Simulation summary

[DFT-PBEsol] AgCuAl2 (Fm-3m): average volume per atom = 14.6 Å^3/atom
[DFT-PBEsol] defect chalcopyrite CdGa2Se4 (I-4): crystal density = 5.330 g/cc, mean nearest-neighbour distance = 2.453 Å, cell parameter a = 5.728 Å, unit-cell parameter c = 10.78 Å, average distance from the Ga site to its 4 nearest neighbors = 2.424 Å [experimental value: density 5.32 g/cm³ (defect chalcopyrite), a = 5.743, c = 10.73 Å (defect chalcopyrite, 298 K)]
[DFT-HSE06] orthorhombic CsTlCl2 (Imma): calculated band gap = 3.49 eV
[r²SCAN+rVV10] rhombohedral KScSeS (R3m): electron large-polaron effective mass = 1.028 m_0, Fröhlich electron–LO-phonon coupling constant α for the conduction band = 1.75, binding energy of the large electron polaron = 67.1 meV, hole Fröhlich coupling constant α = 1.60, large-polaron binding energy Ep (holes) = 60.7 meV, average energy of the polar LO modes = 38 meV